At the DFT-r2SCAN level, Ba3Nb2O12PbTi2 in I4mm, no. 107 shows a unit cell volume of 528.2 Å³ and a number of atoms in the cell of 40.
At the r2SCAN+D3(BJ) level, TiPb2S3Se3 in P3m1 shows a unit-cell volume of 218.1 Å³ and a number of formula units Z of 1.
At the MACE-MPA-0 (machine-learned potential) level, Al2CGa in P6_3/mmc, no. 194 shows a unit-cell volume of 109.4 Å³, a number of atoms in the cell of 8 and a volume per atom of 13.68 Å³.
According to DFT-r2SCAN, MgRhSc in I4mm, no. 107 has a unit cell volume of 110.6 Å³ and a number of formula units Z of 2.
At the DFT-r2SCAN level, Co2In3La9 in P-3m1, no. 164 shows a volume of the unit cell (14 atoms) of 437.2 Å³.
At the rigid-ion Morse (force field) level, rutile tin dioxide shows a conventional cell volume of 71.80 Å³ and a number of atoms in the cell of 6.
According to r2SCAN+D3(BJ), N4Sc2SnZn in I-4, no. 82 has a unit cell volume of 221.1 Å³ and a number of atoms in the cell of 16.
At the CHGNet 0.3.0 (machine-learned potential) level, BaCd2P2 in P-3m1 shows a cell volume V (Z = 1) of 131.9 Å³.
According to rVV10, alpha-arsenic telluride has a unit cell volume (Z = 4) of 608.0 Å³ and a volume per atom of 30.40 Å³.
At the r2SCAN+D3(BJ)-ATM level, BeMg3Te4 in P-43m, no. 215 shows a volume of the conventional unit cell of 242.5 Å³ and a number of atoms in the cell of 8.
At the r2SCAN+rVV10 level, AuGe3Te4Y8 in R-3m, no. 166 shows a volume of the unit cell (hexagonal axes) of 1312 Å³, a number of formula units Z of 3 and a volume per atom of 27.34 Å³.
According to DFT-PBE, AgCuO6Ta2 in R32, no. 155 has a unit cell volume (hexagonal axes) of 356.6 Å³ and a number of formula units Z of 3.
According to r2SCAN+rVV10, Y5P4S in I4/m has a unit-cell volume of 447.2 Å³ and a number of formula units Z of 2.
At the DFT-PBEsol level, Sc2ZrFe4Ru2Sb3 in I4/mmm shows a unit cell volume (Z = 2) of 355.0 Å³.
According to DFT (LDA), SSeTi2 in Pmc2_1, no. 26 has a volume of the unit cell of 123.5 Å³ and a number of atoms in the cell of 8.
According to HSE06+D3(BJ), cadmium bromide in P3m1, no. 156 has a unit cell volume of 251.8 Å³ and a number of formula units Z of 3.